According to r2SCAN, Sc3TiP4 in Cmmm, #65 has a 3d-projected electron count per Sc site in the occupied bands of 1.9, a 3d-projected electron count per Ti site in the occupied bands of 2.8, a centroid of the occupied Ti 3d PDOS (EF = 0) of -2.90 eV, a 3p-projected electron count per P site in the occupied bands of 4.0 and a centroid of the occupied P 3p PDOS (EF = 0) of -3.27 eV.
At the r2SCAN level, Ti4Mn2In5 in P2/m, #10 shows a bulk modulus of 83 GPa.
According to r2SCAN+U, RaYb2CoO5 in Immm, #71 has a density ρ of 9.57 g/cm^3 and a SOC-corrected formation energy of -2.876 eV per atom.
According to r2SCAN, the (1 1 0) face of NaAsN2 in I-42d, #122 has a surface energy per unit area of 1.39 J/m2.
At the r2SCAN+rVV10 level, BiIrSe3 in Pnma, #62 shows a formation enthalpy of -0.40 eV per atom.
At the r2SCAN level, Hf2Ni3Pd3 in P63/mmc, #194 shows a density ρ of 12.35 g/cm^3, an energy above the lowest-energy combination of other phases of 72 meV/atom, an atomisation energy per atom of 5.49 eV per atom and an electronic density of states at the Fermi level N(EF) of 0.15 per eV per atom.
At the r2SCAN level, Ta4W3Fe in Pmmm, #47 shows a Ta-5d N(EF) per eV per Ta atom of 0.33, a W-5d N(EF) per eV per W atom of 0.46 and a Fe-3d N(EF) per eV per Fe atom of 0.53.
According to r2SCAN, Co3Ir5 in C2/c has a shear modulus of elasticity of 135 GPa and a Young's modulus (Y) of 352 GPa.
According to r2SCAN, KBPO4F in Cc, #9 has a frequency of the most intense IR-active phonon of 1001 1/cm, a maximum IR mode intensity of 1009 km/mol, a total infrared intensity of 5377 km/mol and a maximum polar LO phonon wavenumber of 1300 1/cm.
According to vdW-DF-C09, substitutional Co on the Mn site (CoMn) (4-fold site) in cubic quadruple perovskite LaMn7O12 (site fraction 1/14) has a density of electronic states g(E) within roughly 0.4 eV on either side of the Fermi level of 0.436 states/eV per atom, a spin polarisation in the vicinity of the Fermi level of -18.94 %, a total spin moment per cell of 51.17 μ_B and a largest local spin magnetic moment μ_spin of 3.808 μ_B.
At the r2SCAN level, Ta2V3Si in P63/mmc, #194 shows a ħω_p (intraband, unscreened) of 3.46 eV, a minimum unscreened plasma energy over polarizations of 3.13 eV, a lowest-energy plasmon of 8.63 eV, a plasmonic figure of merit −ε′/ε″ at 633 nm of 0.08, a percentage of solar radiation absorbed by an opaque slab of 39 % and a luminous transmittance of a 10 nm thick film of 18 %.
According to r2SCAN, Ca5LaIn6 in Cmmm, #65 has a lanthanum electric field gradient (Vzz) of 1.78 ×10²¹ V/m², a La quadrupolar asymmetry parameter ηQ of 0.95, an abs(CQ) for La of 8.88 MHz and a position of the highest-frequency peak in the lanthanum NQR spectrum of 1.72 MHz.
According to r2SCAN, Sr2Pd4InSn3 in P-4m2, #115 has a 4d-projected electron count per Pd site in the occupied bands of 9.4, a centroid of the occupied Pd 4d PDOS (EF = 0) of -3.22 eV, a 5s-projected electron count per In site in the occupied bands of 1.3, a centroid of the occupied In 5s PDOS (EF = 0) of -5.60 eV, a 5p-projected electron count per In site in the occupied bands of 2.2 and a centroid of the occupied In 5p PDOS (EF = 0) of -2.75 eV.
According to r2SCAN, CrAl3 in I4/mmm has a Re εr at 633 nm wavelength of 5.7 and an imaginary relative permittivity (2nk) at 633 nm of 29.
According to r2SCAN+rVV10 with HSE06 band edges, the zirconia(001) (P42/nmc)/silicon(100) (Fd-3m) interface, fit 2 has a valence band discontinuity ΔEv (positive if higher in the film) of -4.18 eV and a conduction band discontinuity ΔEc (positive if higher in the film) of 0.397 eV. Measurements on the interface of Si with ZrO2 find a valence band offset of 3.04 eV (Si's edge is the higher, film, epitaxial yttria-stabilised ZrO2 on Si(001), XPS core-level) and a conduction band offset of 1.4 eV (ZrO2's edge is the higher, from valence band offset and gap, photoemission).
At the r2SCAN level, dilute-limit Ga incorporation in Y2RhSi2 in C2/m, #12 (remark: it replaces Si) shows a solution enthalpy at the solid solubility limit of 0.14 eV and a volume change of 3.3 Å³ per solute atom.